Simulation summary

Formula	Symmetry	System	Theory	Remark	Result
Hf2CS	No. 160	-	DFT-r2SCAN	-	bare intraband plasma frequency ħω_p 1.65 eV; lowest principal unscreened plasma frequency 1.31 eV; lowest plasmon energy ħω_pl 21.54 eV; solar absorptance αs (opaque) 51 %; visible transmittance T_vis at a film thickness of 10 nm 36 %; bandwidth of hyperbolic dispersion 0.00 eV
MgLa2Al	No. 123	neutral Mg_{Al} center, vs. pure elements, 32 atoms/cell	DFT-PBEsol	-	formation energy 0.45 eV
Cu3Be2O5	P-4m2	-	r2SCAN+U	-	max. AM spin splitting 0.89 eV; avg. altermagnetic splitting ΔE_avg 0.142 eV; stabilization energy of the best altermagnetic state over the best non-altermagnetic state 0.0 meV per magnetic atom
NaCo2FeF8	No. 65	-	r2SCAN+U	-	electron effective mass along the b axis 34 m_e; me* along a 48 m_e
NaZn13-type LaCo13	-	-	DFT-r2SCAN	-	N(EF) 0.87 per eV per atom
HfMo2Ga2	No. 127	(100) surface, 10.3-Å-thick slab	PET-MAD-S 1.6 (machine-learned potential)	-	surface energy γ 2.77 J/m^2
K0.5Ag0.5Ta0.25Nb0.75O3/Sr0.5Pb0.5ZrO3 on CaZr0.5Hf0.5O3(001)	-	-	a dielectric-dependent hybrid + spin-orbit coupling	this method failed a lab check: barrier for electrons	CBO (Sr0.5Pb0.5ZrO3 − K0.5Ag0.5Ta0.25Nb0.75O3) 1.869 eV
CrIr	No. 65	-	DFT-r2SCAN	-	interband ε2 at 3 eV 35; interband ε2 at 5 eV 11
ScTi2Ru3	No. 123	-	DFT-r2SCAN	-	Bader volume averaged over Sc sites 9.8 Å³; Bader volume averaged over Ti sites 9.2 Å³; Bader volume averaged over Ru sites 20.6 Å³
zinc-blende GaAs	-	interstitial Au (Au_{i}) diffusion, +1 charge state	RPA+ on HSE06's orbitals	-	activation energy for 3D migration 0.22 eV
half-Heusler MgNiSb	No. 216	-	DFT-r2SCAN	-	intraband plasma frequency 5.92 eV; root-mean-square Fermi velocity 7.22 ×10⁵ m/s; electrical resistivity times electron MFP 10.4 ×10⁻¹⁶ Ω m²
OsGe2	No. 12	-	r2SCAN + spin-orbit coupling	The undoped crystal's own electrons and holes change the coefficient by 10 μV/K or more up to 10²⁰ per cm³ at 300 K, up to 10²⁰ at 600 K and up to 10²¹ at 900 K, and the second set's often at heavier doping and lower temperature too. Those values hang on the overlap, and on giving electrons and holes the same relaxation time. HSE06 gives these bands a gap of 0.22 eV	undoped electrical conductivity over relaxation time along the best-conducting direction at 300 K 17 ×10¹⁸ per Ω m s; undoped electrical conductivity over relaxation time along the best-conducting direction at 600 K 28 ×10¹⁸ per Ω m s; undoped electrical conductivity over relaxation time along the best-conducting direction at 900 K 42 ×10¹⁸ per Ω m s; σ2/τ (undoped, 300 K) 5.9 ×10¹⁸ per Ω m s; σ2/τ (undoped, 600 K) 11 ×10¹⁸ per Ω m s; σ2/τ (undoped, 900 K) 17 ×10¹⁸ per Ω m s
BaSrSn6	P-6m2	-	DFT-r2SCAN	-	D(EF) with spin-orbit interaction 0.37 per eV per atom
RhSn2	No. 64	-	DFT-r2SCAN	without LO-TO splitting	top zone-centre optical mode 205 cm-1
BeInF5	No. 15	-	DFT-r2SCAN	-	valence-band separation Ev1 − Ev2 0.03 eV
rhombohedral AgScO2 (01-12) on cubic Si (110)	-	-	r2SCAN+rVV10	-	work of separation (WoS) 2.05 J/m^2; shortest nearest-neighbor distance across the interface 1.67 Å; interface dipole Δ -1.65 eV
BaGaNbO5	No. 15	conduction electrons	HSE06 + spin-orbit coupling	-	S (600 K, doping 1e+18 cm⁻³) -694 uV/K; S (600 K, doping 1e+19 cm⁻³) -496 uV/K; S (600 K, doping 1e+20 cm⁻³) -304 uV/K; S (600 K, doping 1e+21 cm⁻³) -137 uV/K
Nb6RhZn	I4/mmm	-	DFT-r2SCAN	-	electric field gradient (EFG) Vzz at rhodium nuclei -1.81 ×10²¹ V/m²; Rh-site field-gradient asymmetry parameter 0.00; electric field gradient (EFG) Vzz at zinc nuclei -5.06 ×10²¹ V/m²; Zn-site field-gradient asymmetry parameter 0.00; magnitude of e²qQ/h at the Zn site 14.9 MHz; highest Zn NQR frequency 4.48 MHz
ZrNbSi2P2	No. 99	-	DFT-PBEsol	-	V/N 15.7 Å^3/atom
monoclinic GeO2	No. 14	(001) surface, 7.0-Å-thick slab	HISS	-	E_vac − E_VBM 9.66 eV
NaNiF3	No. 62	-	r2SCAN+U	-	E(VB) − E(VB−1) in the spin channel of the valence-band maximum 0.00 eV
NaMgVCl6	P-31c	-	r2SCAN+U	-	energy above hull (E_hull) 0.0 meV per atom; ρ 2.46 g/cc
Sr6TeSe3S2	No. 12	-	r2SCAN+rVV10	-	highest lattice vibrational frequency 245 cm-1; highest Γ-point LO phonon wavenumber 245 cm-1; average phonon wavenumber 128 cm-1; first-moment Debye temperature 246 K; width of the widest forbidden frequency range between phonon bands 0 cm-1; ZPE 23.8 meV per atom
Ca2Au2ZnIn3	No. 8	-	DFT-r2SCAN	-	elastic modulus c11 108 GPa; elastic modulus c12 42.1 GPa; elastic modulus c13 42.8 GPa; elastic modulus c22 118 GPa; elastic modulus c23 57.3 GPa; elastic modulus c33 92.4 GPa
MgZn2Te3	No. 119	(100) surface, 4.4-Å-thick slab	DFT-HSE06	-	calculated energy gap 3.20 eV
Pt3Ga7	No. 229	conduction electrons	r2SCAN + spin-orbit coupling	The undoped crystal's own electrons and holes change the coefficient by 10 μV/K or more up to 10²¹ per cm³ at 300 K, up to 10²¹ at 600 K and up to 10²¹ at 900 K, and the second set's often at heavier doping and lower temperature too. Those values, of which some even have their sign reversed, hang on the overlap, and on giving electrons and holes the same relaxation time. HSE06 gives these bands no gap	S (600 K, doping 1e+18 cm⁻³) -1 uV/K; S (600 K, doping 1e+19 cm⁻³) -1 uV/K; S (600 K, doping 1e+20 cm⁻³) -1 uV/K; S (600 K, doping 1e+21 cm⁻³) 2 uV/K
C15H18INO	No. 2	-	r2SCAN+rVV10	-	Bader volume averaged over C sites 9.0 Å³; Bader volume averaged over H sites 6.7 Å³; Bader volume averaged over O sites 17.8 Å³; Bader volume averaged over N sites 11.5 Å³; Bader volume averaged over I sites 44.3 Å³
K2VS3	P-1	-	r2SCAN+rVV10	-	V/N 26.8 Å^3/atom
Mn3Rh4Si	No. 139	-	DFT-r2SCAN	-	V/N 13.5 Å^3/atom
K2AuSb	Cmcm	-	r2SCAN+rVV10	-	elastic modulus c44 19.2 GPa; elastic modulus c55 7.0 GPa; elastic modulus c66 4.0 GPa
CrFeP2	Pmn21	-	DFT-r2SCAN	-	magnetic moment 0.79 μ_B/atom
Mn2Ir	Pnma	-	DFT-r2SCAN	-	Bader volume averaged over Mn sites 11.0 Å³; Bader volume averaged over Ir sites 19.5 Å³